Compound & Symmetry & Case & Method & Result \\
\hline
CaLa2MgO & P4/mmm & - & r2SCAN+rVV10 & energy above hull (E_hull) 82 meV atom⁻¹; crystal binding energy relative to isolated atoms 4.35 eV atom⁻¹; density of states at the Fermi energy 0.78 per eV per atom; unrenormalised electronic heat capacity coefficient 9.15 mJ/(mol K²); density 4.61 g/cm³ \\
SrTiPd2Al & I-4m2, tetragonal & in the SrScPd2Al lattice & PBEsol+DMFT & coefficient of the T-linear term in the electronic heat capacity 22.115 mJ/(mol K²) \\